Task: estimate the AM05 result for Pd₂Au in I4/mmm.
Answer: volume 15.3 Å³/atom

Q: What does DFT-LDA give for WMoS₃Se in P3m1 (+3.6% strain applied along the [0001] axis)?
A: The volume is 18.1 Å³/atom.

Task: estimate the DFT-LDA result for Ca₂IrH₅ in I4mm.
Answer: volume 11.1 Å³/atom

Q: What does HSE06 hybrid DFT give for ReIr₅ in Cmmm (biaxially strained by -1.5% in the (001) plane)?
A: The volume is 13.8 Å³/atom.